First-principles data

At the DFT (r2SCAN) level, monoclinic RhPd<sub>3</sub>Ge<sub>4</sub> [Pm] shows a V/N of 16 Å³/atom.
At the r²SCAN with HSE06 band edges level, the H<sub>i</sub> defect in B3 BeS shows an emission linewidth at 300 K for hole capture by the -1 charge state of 0.64 eV.